DFT results

HSE06+SOC predicts that S6 Sb3 Y1 [P2₁/m] has a Seebeck coefficient along the maximum-conductivity direction at zero doping and T = 900 K of -306 μV/K, a 900 K undoped thermopower along the axis of second-highest σ of -530 μV/K and an undoped Seebeck coefficient along the third-best conducting direction at 900 K of 361 μV/K.

r2SCAN+SOC gives Se3 Si1 Tl2 [P-1] a Seebeck coefficient along the maximum-conductivity direction at zero doping and T = 900 K of 84 μV/K, a 900 K undoped thermopower along the axis of second-highest σ of -1 μV/K and an undoped Seebeck coefficient along the third-best conducting direction at 900 K of -702 μV/K.

HSE06+SOC predicts that Bi2 O1 S2 [P4/nmm] has an intrinsic thermopower at room temperature of -145 μV/K, an intrinsic thermopower at 600 K of -74 μV/K and an intrinsic thermopower at 900 K of -56 μV/K.

HSE06+SOC gives HfBe5 [P6/mmm] an intrinsic thermopower at room temperature of 10 μV/K, an intrinsic thermopower at 600 K of 16 μV/K and an intrinsic thermopower at 900 K of 19 μV/K.

HSE06+SOC predicts that Cd1 Cu2 S3 Se1 Sn1 [Cm] has a Seebeck coefficient along the maximum-conductivity direction at zero doping and T = 600 K of -570 μV/K, a Seebeck coefficient along the maximum-conductivity direction at zero doping and T = 900 K of -370 μV/K, a 600 K undoped thermopower along the axis of second-highest σ of -444 μV/K, a 900 K undoped thermopower along the axis of second-highest σ of -276 μV/K, an undoped Seebeck coefficient along the third-best conducting direction at 600 K of -572 μV/K and an undoped Seebeck coefficient along the third-best conducting direction at 900 K of -351 μV/K.

r2SCAN+SOC predicts that I7 Nb3 Te1 [P3m1] (remark: The undoped crystal's own electrons and holes change the coefficient by 10 μV/K or more up to 10¹⁹ per cm³ at 600 K and up to 10²⁰ at 900 K, and the second set's often at heavier doping and lower temperature too. Those values, of which some even have their sign reversed, hang on the gap, and on giving electrons and holes the same relaxation time. r2SCAN usually makes a gap too narrow. HSE06 gives these bands a gap of 1.08 eV) has an intrinsic thermopower at room temperature of -412 μV/K, an intrinsic thermopower at 600 K of -317 μV/K and an intrinsic thermopower at 900 K of -236 μV/K.

HSE06+SOC gives Ga4SnSb2Se [I-42m] an intrinsic thermopower at room temperature of -693 μV/K, an intrinsic thermopower at 600 K of -349 μV/K and an intrinsic thermopower at 900 K of -244 μV/K.

HSE06+SOC predicts that La2 O1 Te2 [Ibam] has an intrinsic thermopower at room temperature of -39 μV/K, an intrinsic thermopower at 600 K of -62 μV/K and an intrinsic thermopower at 900 K of -72 μV/K.

r2SCAN+SOC predicts that Ni1 Ru1 Sb2 Zr2 [I-42d] (remark: The undoped crystal's own electrons and holes change the coefficient by 10 μV/K or more up to 10¹⁸ per cm³ at 600 K and up to 10¹⁹ at 900 K, and the second set's often at heavier doping and lower temperature too. Those values, of which some even have their sign reversed, hang on the gap, and on giving electrons and holes the same relaxation time. HSE06 gives these bands a gap of 0.83 eV) has a thermopower S (undoped, a direction, 600 K) of -133 μV/K, a thermopower S (undoped, a direction, 900 K) of -136 μV/K, an intrinsic Seebeck coefficient along the c axis at room temperature of 338 μV/K, an intrinsic Seebeck coefficient along the c axis at 600 K of 96 μV/K and an intrinsic Seebeck coefficient along the c axis at 900 K of 19 μV/K.

r2SCAN+SOC predicts that Ca3 Si4 Sr5 [Pm] (remark: The undoped crystal's own electrons and holes change the coefficient by 10 μV/K or more up to 10¹⁸ per cm³ at 600 K and up to 10¹⁹ at 900 K, and the second set's often at heavier doping and lower temperature too. Those values, of which some even have their sign reversed, hang on the gap, and on giving electrons and holes the same relaxation time. r2SCAN usually makes a gap too narrow. HSE06 gives these bands a gap of 0.84 eV) has a Seebeck coefficient along the maximum-conductivity direction at zero doping and T = 600 K of -405 μV/K, a Seebeck coefficient along the maximum-conductivity direction at zero doping and T = 900 K of -299 μV/K, a 900 K undoped thermopower along the axis of second-highest σ of -96 μV/K, an undoped Seebeck coefficient along the third-best conducting direction at 600 K of -540 μV/K and an undoped Seebeck coefficient along the third-best conducting direction at 900 K of -396 μV/K.

HSE06+SOC predicts that Al2 Ge1 Te4 [I-4] has an intrinsic thermopower at 600 K of 118 μV/K and an intrinsic thermopower at 900 K of 76 μV/K.

HSE06+SOC gives Mo1 Te2 [P-6m2] a thermopower S (undoped, a direction, 600 K) of -149 μV/K and a thermopower S (undoped, a direction, 900 K) of -118 μV/K.

r2SCAN+SOC gives As1 Cu3 S2 Se2 [C2] (remark: The undoped crystal's own electrons and holes change the coefficient by 10 μV/K or more up to 10²¹ per cm³ at 300 K, up to 10²¹ at 600 K and up to 10²¹ at 900 K, and the second set's often at heavier doping and lower temperature too. Those values hang on the overlap, and on giving electrons and holes the same relaxation time. r2SCAN can close a real gap. HSE06 gives these bands a gap of 0.21 eV) an undoped Seebeck coefficient along the third-best conducting direction at room temperature of 36 μV/K, an undoped Seebeck coefficient along the third-best conducting direction at 600 K of 71 μV/K and an undoped Seebeck coefficient along the third-best conducting direction at 900 K of 98 μV/K.

r2SCAN+SOC predicts that Ba8 Bi4 F2 O1 [I4/mmm] (remark: The undoped crystal's own electrons and holes change the coefficient by 10 μV/K or more up to 10¹⁹ per cm³ at 300 K, up to 10¹⁹ at 600 K and up to 10²⁰ at 900 K, and the second set's often at heavier doping and lower temperature too. Those values hang on the gap, and on giving electrons and holes the same relaxation time. r2SCAN usually makes a gap too narrow. HSE06 gives these bands a gap of 0.38 eV) has a thermopower S (undoped, a direction, 300 K) of 68 μV/K, a thermopower S (undoped, a direction, 600 K) of 57 μV/K and a thermopower S (undoped, a direction, 900 K) of 42 μV/K.

r2SCAN+SOC gives Ba1 Li1 Sb1 [P6₃/mmc] (remark: The undoped crystal's own electrons and holes change the coefficient by 10 μV/K or more up to 10¹⁸ per cm³ at 900 K, and the second set's often at heavier doping and lower temperature too. Those values hang on the gap, and on giving electrons and holes the same relaxation time. r2SCAN usually makes a gap too narrow. HSE06 gives these bands a gap of 1.04 eV) an intrinsic thermopower at 600 K of -16 μV/K and an intrinsic thermopower at 900 K of -30 μV/K.

HSE06+SOC predicts that O2 Pb1 Pd1 [Imma] has an intrinsic thermopower at 600 K of 210 μV/K and an intrinsic thermopower at 900 K of 122 μV/K.

r2SCAN+SOC predicts that WMo3Te2S6 [P-6m2] (remark: The undoped crystal's own electrons and holes change the coefficient by 10 μV/K or more up to 10²⁰ per cm³ at 300 K, up to 10²⁰ at 600 K and up to 10²¹ at 900 K, and the second set's often at heavier doping and lower temperature too. Those values, of which some even have their sign reversed, hang on the overlap, and on giving electrons and holes the same relaxation time. r2SCAN can close a real gap) has a thermopower S (undoped, a direction, 300 K) of 20 μV/K, a thermopower S (undoped, a direction, 600 K) of 10 μV/K, a thermopower S (undoped, a direction, 900 K) of -1 μV/K, an intrinsic Seebeck coefficient along the c axis at room temperature of -162 μV/K, an intrinsic Seebeck coefficient along the c axis at 600 K of -654 μV/K and an intrinsic Seebeck coefficient along the c axis at 900 K of -560 μV/K.

HSE06+SOC predicts that Mo2 Se2 Te4 W1 [P3m1] has an intrinsic thermopower at 600 K of -356 μV/K and an intrinsic thermopower at 900 K of -282 μV/K.

r2SCAN+SOC gives vacancy-ordered double perovskite Rb₂PtI₆ (remark: The undoped crystal's own electrons and holes change the coefficient by 10 μV/K or more up to 10¹⁹ per cm³ at 600 K and up to 10²⁰ at 900 K, and the second set's often at heavier doping and lower temperature too. Those values, of which some even have their sign reversed, hang on the gap, and on giving electrons and holes the same relaxation time. r2SCAN usually makes a gap too narrow. HSE06 gives these bands a gap of 0.91 eV) an intrinsic thermopower at room temperature of -359 μV/K, an intrinsic thermopower at 600 K of -214 μV/K and an intrinsic thermopower at 900 K of -166 μV/K.

r2SCAN+SOC predicts that In2 P1 Sb1 [I-42d] (remark: The undoped crystal's own electrons and holes change the coefficient by 10 μV/K or more up to 10¹⁸ per cm³ at 600 K and up to 10¹⁹ at 900 K, and the second set's often at heavier doping and lower temperature too. Those values, of which some even have their sign reversed, hang on the gap, and on giving electrons and holes the same relaxation time. r2SCAN usually makes a gap too narrow. HSE06 gives these bands a gap of 0.69 eV) has an intrinsic thermopower at room temperature of -532 μV/K, an intrinsic thermopower at 600 K of -270 μV/K and an intrinsic thermopower at 900 K of -179 μV/K.

HSE06+SOC gives stannite Ag₂CdSnS₄ an intrinsic thermopower at 900 K of -490 μV/K.

r2SCAN+SOC gives Ge7Si25 [P1] (remark: The undoped crystal's own electrons and holes change the coefficient by 10 μV/K or more up to 10¹⁹ per cm³ at 900 K, and the second set's often at heavier doping and lower temperature too. Those values hang on the gap, and on giving electrons and holes the same relaxation time. r2SCAN usually makes a gap too narrow. HSE06 gives these bands a gap of 1.04 eV) an intrinsic thermopower at 600 K of -51 μV/K and an intrinsic thermopower at 900 K of -8 μV/K.

r2SCAN+SOC gives Ba2 Mg2 Sb3 [C2/m] (remark: The undoped crystal's own electrons and holes change the coefficient by 10 μV/K or more up to 10¹⁸ per cm³ at 600 K and up to 10¹⁹ at 900 K, and the second set's often at heavier doping and lower temperature too. Those values hang on the gap, and on giving electrons and holes the same relaxation time. r2SCAN usually makes a gap too narrow. HSE06 gives these bands a gap of 0.68 eV) a Seebeck coefficient along the maximum-conductivity direction at zero doping and T = 300 K of 93 μV/K, a Seebeck coefficient along the maximum-conductivity direction at zero doping and T = 600 K of 74 μV/K, a Seebeck coefficient along the maximum-conductivity direction at zero doping and T = 900 K of 78 μV/K, a 300 K undoped thermopower along the axis of second-highest σ of -232 μV/K and a 600 K undoped thermopower along the axis of second-highest σ of -68 μV/K.

r2SCAN+SOC predicts that In2 Te5 [C2/m] (remark: The undoped crystal's own electrons and holes change the coefficient by 10 μV/K or more up to 10¹⁹ per cm³ at 900 K, and the second set's often at heavier doping and lower temperature too. Those values hang on the gap, and on giving electrons and holes the same relaxation time. r2SCAN usually makes a gap too narrow) has a Seebeck coefficient along the maximum-conductivity direction at zero doping and T = 600 K of -461 μV/K, a 600 K undoped thermopower along the axis of second-highest σ of 72 μV/K, a 900 K undoped thermopower along the axis of second-highest σ of -302 μV/K, an undoped Seebeck coefficient along the third-best conducting direction at 600 K of -38 μV/K and an undoped Seebeck coefficient along the third-best conducting direction at 900 K of -99 μV/K.